## 4H-zinc sulphide
MACE-MPA-0+D3(BJ) (machine-learned potential) results
unit cell volume (Z = 4): 156.0 Å³

## Ca2Al5F19 (space group C2/m)
DFT (r2SCAN) results
unit cell volume (Z = 4): 1254 Å³

## Zn2SnSe2S2 (space group C2, no. 5)
hybrid DFT (HSE06) results
unit cell volume (Z = 2): 344.7 Å³

## caesium dichloroiodide (space group P6_3/mmc, no. 194)
WC results
unit cell volume (8 atoms): 406.1 Å³

## FeZn2H6 (space group Fm-3m, no. 225)
DFT (r2SCAN) results
unit cell volume (Z = 4): 239.4 Å³

## NiAs-type magnesium selenide
WC results
unit cell volume (4 atoms): 81.61 Å³

## CaZnC2O6 (space group R-3, no. 148)
MACE-MPA-0 (machine-learned potential) results
unit cell volume (hexagonal axes, Z = 3): 335.2 Å³
volume per atom: 11.18 Å³

## Zr3Ir2AgAl3 (space group P-62m, no. 189)
DFT (PBEsol) results
unit cell volume: 156.5 Å³
number of atoms in the cell: 9
volume per atom: 17.39 Å³